First-principles data

compound  symmetry  functional  remark  result
PdCu4Ag  F-43m, No. 216  r²SCAN  -  unscreened Drude ħω_p 6.20 eV; energy of the lowest plasmon mode 7.26 eV; plasmonic quality factor −ε1/ε2 at 633 nm 0.32; solar absorptivity of the opaque material 32 %; visible light transmission (VLT) through a 10 nm film 21 %; interband ε2 averaged over 800–2500 nm 26
Bi14O16(SeO4)5  C2, No. 5  r²SCAN  signs depend on the cell's orientation  piezoelectric coefficient d34 -6.5 pC/N; piezoelectric coefficient d36 -1.9 pC/N
MnRhAs2  P-3m1, No. 164  r²SCAN  -  Mn 3d contribution to N(EF) in states per eV per Mn atom 0.23; Rh 4d contribution to N(EF) in states per eV per Rh atom 0.32; As 4s contribution to N(EF) in states per eV per As atom 0.040; As 4p contribution to N(EF) in states per eV per As atom 0.34
TiAl (101)/antifluorite-structured Li2O (111) interface  -  r2SCAN+rVV10  this method failed a lab check: a work of adhesion's change between two substrates  interface separation energy 0.47 J/m^2; W_adh (upper limit 2 × metal surface energy) 0.47 J/m^2; contact angle 141 °